Calculated properties

At the r²SCAN+SOC level, tetragonal CaPtPdGa$_2$ (P4/nmm, #129) shows a mean atomic volume of 18.6 Å^3/atom.
According to GFN1-xTB (tight binding), orthorhombic InGa$_2$BP$_4$ (Amm2, #38) has a mean atomic volume of 20.6 Å^3/atom.
At the r2SCAN level, Hf3Fe8Ga (P3m1) shows a mean atomic volume of 14.0 Å^3/atom.
At the r²SCAN+U level, triclinic NiInW$_2$O$_8$ (P1, #1) shows a mean atomic volume of 11.4 Å^3/atom.
According to r2SCAN, ordered GeS₀.₂₅Se₀.₂₅Te₀.₅ (R3m) (-1% (0001) biaxial strain) has a mean atomic volume of 25.0 Å^3/atom.
According to r²SCAN+U, tetragonal TlFeBr$_2$F (P4/mmm, #123) has a mean atomic volume of 23.6 Å^3/atom.
According to PBEsol, tetragonal AlB$_4$N$_5$ (I-4, #82) (at 2 gigapascals) has a mean atomic volume of 6.6 Å^3/atom.
At the r2SCAN level, rhombohedral Mg$_3$ZnSe$_4$ (R-3m, #166) shows a mean atomic volume of 20.0 Å^3/atom.
According to MACE-MPA-0 (machine-learned potential), tetragonal HfRu$_4$Zn$_2$Ge (P4/mmm, #123) has a mean atomic volume of 14.7 Å^3/atom.
According to r2SCAN, orthorhombic WCrFe (Imma, #74) has a mean atomic volume of 12.7 Å^3/atom.
According to PET-OMat-S (machine-learned potential), MgHg4Se2Te3 (R3m) has a mean atomic volume of 34.0 Å^3/atom.
According to HSE06, orthorhombic Li$_4$FeN$_2$ (Immm, #71) (remark: doubtful: this method may have relaxed the cell to another structure than the given one) has a mean atomic volume of 12.7 Å^3/atom.
At the SCAN+rVV10 level, B1 InSe shows a mean atomic volume of 24.9 Å^3/atom.
At the r²SCAN+rVV10 level, triclinic Au$_5$SbS$_4$ (P-1, #2) shows a mean atomic volume of 25.7 Å^3/atom.
At the r2SCAN level, cubic CsK$_4$Pd$_3$F$_{12}$ (Im-3, #204) shows a mean atomic volume of 18.6 Å^3/atom.
At the HSE06 level, monoclinic Cd$_3$In$_2$GaP$_3$Se$_3$ (Cm, #8) shows a mean atomic volume of 26.1 Å^3/atom.